Simulation summary

With r2SCAN, we obtain for tetragonal La2MgPt3Ge4 in #115 a cell volume V (Z = 1) of 199.4 Å³. Calculations on YFe2Si2 in Fmmm with r2SCAN yield a cell volume V (20 atoms) of 294.8 Å³.